Calculated properties

triclinic BaZnP<sub>2</sub>O<sub>7</sub> [P-1] / DFT (r2SCAN) / energy of formation: -2.62 eV per atom
hexagonal CrN [P6<sub>3</sub>/mmc], calculated at 600 K / DFT (r2SCAN) / median free path (heat carriers): 54 nm / median speed (heat carriers): 5.0 km/s / median lifetime (heat carriers): 9.7 ps
cubic CoNiZnSn [F-43m] / DFT (PBEsol) / density of states within about 0.2 eV of the Fermi level: 0.729 states/eV per atom / mean Fermi velocity: 3.911 10⁵ m/s / spin polarisation near the Fermi level: -26.30 % / shear modulus (Hill average): 28.79 GPa / Young's modulus (Hill average): 81.53 GPa / largest spin moment on one atom: 0.484 μB
RaCoF6 [P-1] / r2SCAN+U / sizes of spin moments (with spin-orbit coupling, Co): 0.90 μB
AlGaN<sub>2</sub>(010) [Pmc2<sub>1</sub>] [wurtzite (10-10)] covered by Au(111) [Fm-3m] / r2SCAN+rVV10 (remark: this method failed a lab check: work of separation) / work of separation: 1.68 J/m²
rhombohedral MnCrTi(PO<sub>4</sub>)<sub>3</sub> [R3c] / r2SCAN+U / mean phonon frequency (Mn): 158 cm-1 / mean phonon frequency (Cr): 327 cm-1 / mean phonon frequency (Ti): 338 cm-1 / mean phonon frequency (P): 649 cm-1 / mean phonon frequency (O): 513 cm-1
monoclinic Tl<sub>4</sub>N<sub>2</sub>Br<sub>5</sub> [C2/m] / r2SCAN+rVV10 / permittivity at 633 nm (ε1): 3.8 / permittivity at 633 nm (ε2): 1.9
monoclinic YSc<sub>2</sub>In<sub>3</sub>Se<sub>6</sub> [C2/m], point defect V<sub>In</sub>, Wyckoff position 4h (0, 0.16, 0.5), at the chemical potential limit most favourable to the defect / r2SCAN+rVV10 with HSE06 band edges (remark: Its formation energy is below zero at every Fermi level, so either the crystal takes up this defect in bulk, or a competing phase that would limit it isn't listed) / formation energy with Fermi level at valence band top (charge 0): -0.20 eV / formation energy with Fermi level at valence band top (charge -1): -0.20 eV